DFT results

According to DFT (r2SCAN), CaRhP [P2₁/c] has a cell volume of 230.0 Å³ and a number of atoms in the cell of 12.
At the DFT (r2SCAN) level, Pt2PdSi [Cmcm] shows a volume of the conventional unit cell (Z = 4) of 236.6 Å³.
According to AM05, ZrSiC₂ [P3m1] has a unit cell volume (4 atoms) of 52.70 Å³.
At the optB86b-vdW level, Na2LaScSeS3 [Pm] shows a cell volume V (8 atoms) of 185.8 Å³ and a volume per atom of 23.23 Å³.
According to DFT (r2SCAN), SrCaHfTiO₆ [F-43m] has a volume of the unit cell (40 atoms) of 506.4 Å³.
According to hybrid DFT (HSE06), CsNbN₂ [Fd-3m] has a volume of the unit cell of 696.6 Å³ and a number of formula units Z of 8.
At the DFT (r2SCAN) level, Sc₅OsSn₃ [P6₃/mcm] shows a volume of the unit cell (Z = 2) of 396.0 Å³.
According to DFT (r2SCAN), Ca₄LaO₅ [I4/mmm] has a cell volume V of 292.6 Å³ and a number of atoms in the cell of 20.
At the hybrid DFT (HSE06) level, Cd₂Ga₈Sb₈TeS [Pm] shows a volume of the conventional unit cell of 582.2 Å³ and a number of formula units Z of 1.
At the DFT (r2SCAN) level, ScYSi₂O₇ [C2] shows a unit-cell volume of 267.4 Å³ and a number of atoms in the cell of 22.
At the vdW-DF-cx level, CaY₂Te₂Se₂ [P2/m] shows a unit cell volume of 214.9 Å³ and a number of atoms in the cell of 7.
According to DFT (r2SCAN), LiCd₂GaSe₄ [I-42m] has a conventional cell volume (16 atoms) of 418.0 Å³.
According to DFT (r2SCAN), CaU₃N₆ [P-3m1] has a volume of the unit cell of 135.5 Å³, a number of formula units Z of 1 and a volume per atom of 13.55 Å³.
At the MACE-MPA-0+D3(BJ) (machine-learned potential) level, CaScPO [Pmma] shows a cell volume V of 149.7 Å³ and a number of atoms in the cell of 8.
According to DFT-PBEsol, Al₂Ga₂P₃As [Pm] has a cell volume V (8 atoms) of 167.1 Å³ and a volume per atom of 20.88 Å³.
According to DFT (r2SCAN), Ba2Al3 [Immm] has a cell volume of 300.3 Å³, a number of formula units Z of 2 and a volume per atom of 30.03 Å³.
At the DFT-PBEsol level, CdHg₃S₄ [Pc] shows a cell volume V (16 atoms) of 405.6 Å³ and a volume per atom of 25.35 Å³.
At the DFT (r2SCAN) level, Li₂Ga₃SbO₈ [P4₃32] shows a volume of the unit cell (Z = 4) of 589.1 Å³ and a volume per atom of 10.52 Å³.
According to hybrid DFT (HSE06), 2H-AgAlO₂ has a unit cell volume of 88.24 Å³ and a number of atoms in the cell of 8.
At the DFT (r2SCAN) level, kyanite (Al2SiO5) [P-1] shows a unit cell volume of 293.4 Å³ and a number of atoms in the cell of 32.
According to r²SCAN+rVV10, Sr2ZnS3 [Pnma] has a unit cell volume (24 atoms) of 558.7 Å³ and a volume per atom of 23.28 Å³.
According to r²SCAN+rVV10, Na3H3Se2S [P3m1] has a unit cell volume (Z = 1) of 162.6 Å³.
According to DFT (r2SCAN), Na3ScNp2S6 [C2/m] has a unit-cell volume of 546.5 Å³ and a number of atoms in the cell of 24.
At the DFT (r2SCAN) level, Mg₂Cd₄Se₃S₂Te [Cm] shows a volume of the conventional unit cell (Z = 2) of 668.0 Å³ and a volume per atom of 27.83 Å³.